Simulation summary

TiGa2InSb4 [Pmm2] was studied in PET-OMat-S (machine-learned potential), where its cell volume V equals 257.5 Å³ and its number of formula units Z equals 1.
Within SCAN+rVV10, SbSeCl [P6_3mc] is found to have a cell volume V (Z = 2) of 167.9 Å³.
Zr2SiGe [Pmmm] was studied in DFT-r2SCAN, where its cell volume V equals 75.40 Å³ and its number of formula units Z equals 1.
Within rVV10, PbSiP2 [R3m] is found to have a cell volume V (hexagonal axes, Z = 3) of 320.6 Å³.
Within PBE+U, Mn8Zn3NiO16 [P-4m2] is found to have a cell volume V of 312.5 Å³ and a number of atoms in the cell of 28.
Within r2SCAN+rVV10, Ni2LaCa3 [C2/m] is found to have a cell volume V (Z = 4) of 685.9 Å³.
MgNa6SeS3 [Pmn2_1] was studied in DFT-r2SCAN, where its cell volume V equals 525.6 Å³, its number of atoms in the cell equals 22 and its volume per atom equals 23.89 Å³.
Within MS-PBEl, Nb2TiSi2C5 [P3m1] is found to have a cell volume V (10 atoms) of 124.8 Å³.
Within DFT-HSE06, Ti3O3N2 [Cmc2_1] is found to have a cell volume V of 359.4 Å³, a number of formula units Z of 4 and a volume per atom of 11.23 Å³.
Hf2OCl5 [I4/mmm] was studied in DFT-r2SCAN, where its cell volume V (16 atoms) equals 437.2 Å³.
ZnSbP [P3m1] was studied in HSE12, where its cell volume V (3 atoms) equals 60.20 Å³.
niobium arsenide (NbAs) [Pnma] was studied in DFT-r2SCAN, where its cell volume V equals 144.6 Å³, its number of formula units Z equals 4 and its volume per atom equals 18.07 Å³.
Within DFT-r2SCAN, BeCdSe2 [I-42d] is found to have a cell volume V of 355.0 Å³ and a number of formula units Z of 4.
Cs2SiI6 [Fm-3m] was studied in r2SCAN+rVV10, where its cell volume V (36 atoms) equals 1466 Å³ and its volume per atom equals 40.73 Å³.
IrFe4Ta [P3m1] was studied in DFT-r2SCAN, where its cell volume V equals 79.98 Å³ and its number of formula units Z equals 1.
Within rVV10, PoSe2 [C2/m] is found to have a cell volume V of 178.9 Å³ and a number of atoms in the cell of 6.